Computed values

rhombohedral BaP2Zr (space group R-3m, No. 166)
functional: DFT-HSE06
volume: 24.7 Å³/atom